Crystal & Space group & Functional & Result \\
\hline
magnesium iron oxide (Mg$_{2}$FeO$_{3}$) & Cm & r2SCAN+U & C11 299 GPa; C12 100 GPa; C13 94.6 GPa; C22 328 GPa; C23 93.1 GPa; C33 330 GPa \\
BaYCoMnO5 & Cm & r2SCAN+U & C44 51.7 GPa; C55 56.9 GPa; C66 49.6 GPa; C15 -1.5 GPa; C25 1.4 GPa; C35 -0.1 GPa \\
ScZrPdPt & F-43m & r²SCAN & C12 130 GPa; C44 39.1 GPa \\
YCoAl$_{4}$ intermetallic & Pmma & r²SCAN & C44 96.5 GPa; C55 70.6 GPa; C66 96.5 GPa \\
Zr$_{5}$MoRh$_{4}$ intermetallic & P4/mmm & r²SCAN & C11 229 GPa; C12 162 GPa; C13 119 GPa; C33 269 GPa; C44 37.4 GPa; C66 46.0 GPa \\
La2MgPd3Si4 & P-4m2 & r²SCAN & C11 189 GPa; C12 57.3 GPa; C13 85.9 GPa; C33 166 GPa; C44 68.5 GPa; C66 43.8 GPa \\
YPdGa$_{5}$ intermetallic & P4/mmm & r²SCAN & C11 158 GPa; C12 33.5 GPa; C13 59.9 GPa; C33 156 GPa; C44 36.8 GPa; C66 32.7 GPa \\
TlNbOBr$_{4}$ & C2 & r2SCAN+rVV10 & C44 16.8 GPa; C55 11.4 GPa; C66 12.0 GPa; C15 -3.1 GPa; C25 -1.6 GPa; C35 -2.8 GPa \\
Sr$_{2}$Pt$_{2}$Ga intermetallic & Immm & r²SCAN & C11 136 GPa; C12 57.5 GPa; C13 47.8 GPa; C22 127 GPa; C23 34.1 GPa; C33 97.7 GPa \\
zirconium manganese arsenide (Zr$_{6}$MnAs$_{2}$) & P-62m & r²SCAN & C11 207 GPa; C12 85.5 GPa; C13 83.3 GPa; C33 140 GPa; C44 79.2 GPa \\
Pt5Cu & Cmmm & r²SCAN & C11 332 GPa; C12 210 GPa; C13 225 GPa; C22 329 GPa; C23 213 GPa; C33 335 GPa \\
Y$_{3}$CoGa$_{3}$ intermetallic & C2/m & r²SCAN & C11 125 GPa; C12 50.3 GPa; C13 39.9 GPa; C22 126 GPa; C23 44.6 GPa; C33 146 GPa \\
α-Fe$_{6}$Ga$_{5}$ & - & r²SCAN & C44 76.3 GPa; C55 65.2 GPa; C66 66.7 GPa; C15 7.7 GPa; C25 2.1 GPa; C35 -8.8 GPa \\
Ag3RhF8 & C222 & r²SCAN & C11 29.7 GPa; C12 20.7 GPa; C13 25.2 GPa; C22 45.1 GPa; C23 27.9 GPa; C33 99.8 GPa \\
ordered Sr$_{0.5}$Ca$_{0.5}$O$_{2}$ & C2/m & r²SCAN & C11 158 GPa; C12 51.2 GPa; C13 79.1 GPa; C22 219 GPa; C23 43.0 GPa; C33 73.8 GPa \\
vanadium molybdenum boride (VMoB$_{3}$) & Cmcm & r²SCAN & C11 527 GPa; C12 185 GPa; C13 147 GPa; C22 601 GPa; C23 166 GPa; C33 655 GPa \\
platinum gallium silicide (PtGaSi) & P4/nmm & r²SCAN & C11 160 GPa; C12 134 GPa; C13 133 GPa; C33 160 GPa; C44 36.2 GPa; C66 16.9 GPa \\
ErMoO$_{4}$Cl & C2/m & r²SCAN & C46 6.0 GPa \\
BaPd$_{3}$Pt$_{2}$ intermetallic & P6/mmm & r²SCAN & C11 155 GPa; C12 91.0 GPa; C13 107 GPa; C33 260 GPa; C44 62.2 GPa \\
SeS & C2 & r2SCAN+rVV10 and r2SCAN & C44 13.3 GPa; C55 4.1 GPa; C66 4.2 GPa; C15 0.0 GPa; C25 0.8 GPa; C35 -0.7 GPa \\
CuFe3(PO4)4 & Pm & r2SCAN+U & C44 48.9 GPa; C55 41.9 GPa; C66 26.1 GPa; C15 1.6 GPa; C25 0.3 GPa; C35 10.1 GPa \\
TiNb$_{3}$Al$_{4}$ intermetallic & Pmn2$_{1}$ & r²SCAN & C11 253 GPa; C12 98.5 GPa; C13 96.7 GPa; C22 242 GPa; C23 79.0 GPa; C33 257 GPa \\
PuPt2In7 & I4/mmm & r²SCAN & C11 109 GPa; C12 62.6 GPa; C13 52.5 GPa; C33 116 GPa; C44 33.7 GPa; C66 42.6 GPa \\
Ba$_{3}$Pd$_{4}$Ag$_{2}$ intermetallic & C2/m & r²SCAN & C44 19.2 GPa; C55 16.6 GPa; C66 13.6 GPa; C15 -9.8 GPa; C25 7.4 GPa; C35 7.8 GPa \\